Simulation summary

r²SCAN gives Na$_{3}$ScF$_{2}$Br$_{4}$ (space group I4/mmm) a volume of the unit cell (20 atoms) of 699.4 Å³.
HSE06 predicts that Ta2TiCr3P3 (space group Amm2) has a conventional cell volume of 230.3 Å³ and a number of atoms in the cell of 18.
r²SCAN+U gives MgCr$_{3}$Am$_{4}$O$_{12}$ (space group P-1) a unit cell volume of 228.6 Å³ and a number of formula units Z of 1.
revPBE predicts that beta-moly disilicide (space group P6$_{2}$22) has a cell volume V (9 atoms) of 122.9 Å³ and a volume per atom of 13.65 Å³.
Stillinger-Weber (force field) gives Zn$_{3}$HgSe$_{4}$ (space group Pmm2) a unit-cell volume of 192.2 Å³ and a number of atoms in the cell of 8.
GFN1-xTB (tight binding) gives SiSn (space group P63mc) a cell volume V of 110.0 Å³, a number of formula units Z of 2 and a volume per atom of 27.49 Å³.
r²SCAN+D4 gives BaIn$_{4}$ (space group I4/mmm) a conventional cell volume (10 atoms) of 299.1 Å³ and a volume per atom of 29.91 Å³.
r²SCAN+rVV10 gives CuGaGe (space group F-43m) a unit cell volume of 193.1 Å³ and a number of atoms in the cell of 12.